Formula	Symmetry	Theory	Result
RaBa(O₂)₂	No. 65	r2SCAN+rVV10	conventional cell volume 204.8 Å³; number of atoms in the cell 12
Hf₂ZrSiO₈	No. 82	r2SCAN meta-GGA	volume of the conventional unit cell (24 atoms) 254.7 Å³
In₂Ga₃AlAs₆	No. 8	PBE+D3(BJ)	unit cell volume (Z = 2) 594.8 Å³; volume per atom 24.78 Å³
zincblende CdSe	No. 216	HSE06 hybrid DFT	unit cell volume (8 atoms) 232.1 Å³
Co₂F₇	No. 63	r2SCAN+U	cell volume 455.8 Å³; number of atoms in the cell 36
Sc₄Sb₃AsO₁₂	No. 160	HSE06 hybrid DFT	volume of the conventional unit cell (hexagonal axes, Z = 3) 885.7 Å³
Sr3Pb2Be4Ti4O17	C2	r2SCAN meta-GGA	unit cell volume 678.0 Å³; number of atoms in the cell 60; volume per atom 11.30 Å³
Ga₂AlN₃	No. 186	optB88-vdW	unit-cell volume 137.9 Å³; number of formula units Z 2